Task: estimate the r²SCAN+rVV10 result for Cs2LiScSb2 in Ibam.
Answer: average atomic basin volume of cesium from Bader analysis 41.8 Å3, average atomic basin volume of lithium from Bader analysis 4.5 Å3, average atomic basin volume of scandium from Bader analysis 13.8 Å3 and average atomic basin volume of antimony from Bader analysis 58.3 Å3

Task: estimate the r²SCAN result for orthorhombic Ag2H2P2O7 in No. 70.
Answer: density of states effective mass for electrons 0.50 mₑ, N_c at 300 K 9e+18 cm^-3, splitting between the lowest and second-lowest conduction bands 0.67 eV, hole effective mass 6.3 mₑ, valence-band density-of-states effective mass 8.4 mₑ and N_V (300 K) 6.1e+20 cm^-3

Task: estimate the r²SCAN result for tetragonal Sc4AuIn3 in No. 123.
Answer: modulus of elasticity in shear 31.4 GPa, E-modulus 83.0 GPa, Poisson coefficient 0.32, D_calc 6.91 g/cm³, bulk modulus (K) 76.3 GPa and universal anisotropy 3.7

Task: estimate the r²SCAN+rVV10 result for iridium-193 Mössbauer spectra of orthorhombic Sr2IrP in No. 38.
Answer: Ir isomer shift relative to Ir metal 1.05 mm/s

Task: estimate the r²SCAN result for KGdO2 in P63/mmc.
Answer: calculated minimum vertical gap between the valence and conduction bands 4.28 eV

Task: estimate the OFR2 result for monoclinic Ta3Ir2PdGaAlIn in No. 6 (+0.75% [001] uniaxial strain).
Answer: DOS within ~0.2 eV of E_F 0.451 states/eV per atom

Task: estimate the r²SCAN+U result for triclinic NiV2O4(SeO3)2 in No. 2.
Answer: elastic stiffness constant C24 -6.1 GPa, elastic stiffness constant C25 -2.5 GPa, elastic stiffness constant C26 19.7 GPa, elastic stiffness constant C34 -4.6 GPa, elastic stiffness constant C35 -6.3 GPa and elastic stiffness constant C36 -1.7 GPa

Q: What does TPSS give for L10 VIr?
A: The formation energy per atom is -0.50 eV atom⁻¹.

Q: What does PBEsol give for hcp Ru in P63/mmc (+3% uniaxial strain along [0001], other dimensions held) (remark: doubtful)?
A: The strain energy is 23.93 meV per atom.

Task: estimate the r²SCAN result for an orthorhombic ordered Mg0.5Zn0.5O(100) slab in No. 33 (top layer MgZnO2, then MgZnO2, from the bulk band edges).
Answer: surface electron affinity 3.37 eV

Q: What does r²SCAN+U+rVV10 give for kambaldaite (NaNi4(CO3)3(OH)3·3H2O)?
A: The spacing between the uppermost valence band and the next one of like spin is 0.00 eV.

Task: estimate the r²SCAN result for orthorhombic Sr2RuRhFe2Si4 in No. 21.
Answer: D_calc 5.705 g/cm³, nearest-neighbor distance averaged over all atoms 2.502 Å, lattice parameter a 5.816 Å, unit-cell edge length b 10.39 Å, lattice parameter c 5.813 Å and average Rh-site bond length (4 nearest neighbors) 2.327 Å

Task: estimate the r²SCAN+rVV10 result for hexagonal Re(10-10) grown on tetragonal MgF2(101) (remark: this method failed a lab check: work of separation).
Answer: ideal work of separation 1.10 J/m2

Q: What does r²SCAN give for tetragonal Ta4Nb3W in No. 123?
A: The calculated band gap in the presence of spin-orbit coupling is 0.00 eV.

Q: What does HSE06 give for substitutional Hf on the Nb site in cubic ordered Ta0.5Nb0.5 in No. 227 (sublattice concentration 1/16)?
A: The DOS within ~0.4 eV of E_F is 1.155 states/eV per atom.

Task: estimate the the learned potential PET-MAD, at its own relaxed structure and not DFT's result for triclinic Ta5Si6 in No. 1.
Answer: volume V after geometry optimisation with a machine-learned force field 15.54 Å³/atom, MLFF-predicted E_form after MLFF relaxation -0.336 eV atom⁻¹ and MLIP energy above competing phases (MLIP-relaxed structures) 210 meV per atom